DFT results

Within r2SCAN meta-GGA, orthorhombic CuFe₃Zr₈ (C222, #21) is found to have a volume of the unit cell (Z = 2) of 457.4 Å³.
Within PET-OMAD-S (machine-learned potential), orthorhombic HfCuAgSe₃ (Cmcm, #63) is found to have a volume of the unit cell (Z = 4) of 471.5 Å³ and a volume per atom of 19.65 Å³.
orthorhombic CuPd₆Cr₂ (Fmmm, #69) was studied in r2SCAN meta-GGA, where its volume of the unit cell equals 515.5 Å³, its number of atoms in the cell equals 36 and its volume per atom equals 14.32 Å³.
Hf4TaNbC6 (C2/m) was studied in SOGGA11, where its volume of the unit cell equals 293.6 Å³ and its number of formula units Z equals 2.
YScAg (I4mm) was studied in LAK, where its volume of the unit cell (Z = 2) equals 155.9 Å³.
Within r2SCAN meta-GGA, rhombohedral RhRu₅ (R32, #155) is found to have a volume of the unit cell (hexagonal axes) of 243.3 Å³, a number of atoms in the cell of 18 and a volume per atom of 13.52 Å³.
wurtzite MgSe (P63mc) was studied in PET-OMat-S+D3(BJ) (machine-learned potential), where its volume of the unit cell equals 103.5 Å³ and its number of atoms in the cell equals 4.
GaAlBiSb (Cc) was studied in HISS, where its volume of the unit cell equals 480.0 Å³ and its number of atoms in the cell equals 16.
hexagonal CeBaN₂ (P6₃/mmc, #194) was studied in r2SCAN meta-GGA, where its volume of the unit cell (8 atoms) equals 147.4 Å³.
monoclinic NiTeS (P2₁, #4) was studied in r2SCAN+rVV10, where its volume of the unit cell (6 atoms) equals 119.9 Å³.
Within r2SCAN meta-GGA, hexagonal Mo₂Hf₃Si₃ (P6₃/mcm, #193) is found to have a volume of the unit cell of 264.0 Å³ and a number of formula units Z of 2.
monoclinic AlAg₆ (C2/m, #12) was studied in HISS, where its volume of the unit cell (Z = 2) equals 242.1 Å³.
Within MS-B86bl, tetragonal Al₂MgZn₂ (I4/mmm, #139) is found to have a volume of the unit cell of 177.9 Å³ and a number of atoms in the cell of 10.
Within GGA-PBE, Nb2Ru3Ag (R-3m) is found to have a volume of the unit cell (hexagonal axes) of 290.4 Å³ and a number of formula units Z of 3.
Within r2SCAN meta-GGA, hexagonal vanadium disilicide is found to have a volume of the unit cell of 112.6 Å³ and a number of formula units Z of 3.
Within HISS, rhombohedral ScTlTe₂ (R3m, #160) is found to have a volume of the unit cell (hexagonal axes, 12 atoms) of 382.6 Å³.
tetragonal Pd₃Mn₄Ti₂ (P4/nmm, #129) was studied in r2SCAN meta-GGA, where its volume of the unit cell (18 atoms) equals 272.7 Å³ and its volume per atom equals 15.15 Å³.
Within GGA-PBEsol, hexagonal NbNaS₂ (P6₃/mmc, #194) is found to have a volume of the unit cell (8 atoms) of 139.2 Å³.
Within GGA-PBEsol, orthorhombic TiPbO₂S (Pmm2, #25) is found to have a volume of the unit cell (Z = 1) of 79.52 Å³.
AgSeS (Pmn21) was studied in r2SCAN meta-GGA, where its volume of the unit cell equals 130.9 Å³ and its number of atoms in the cell equals 6.
Within r2SCAN+U, MnF3 (C2/c) is found to have a volume of the unit cell (16 atoms) of 203.2 Å³.
Within r2SCAN+D4, orthorhombic AtIBr₂ (Cmc2₁, #36) is found to have a volume of the unit cell of 647.7 Å³ and a number of atoms in the cell of 16.
orthorhombic TiAl (titanium monoaluminide) (Cmcm, #63) was studied in r2SCAN meta-GGA, where its volume of the unit cell equals 130.7 Å³ and its number of formula units Z equals 4.
triclinic C₁₄H₉Cu₂N₅S₂ (P-1, #2) was studied in r2SCAN+rVV10, where its volume of the unit cell (64 atoms) equals 682.2 Å³ and its volume per atom equals 10.66 Å³.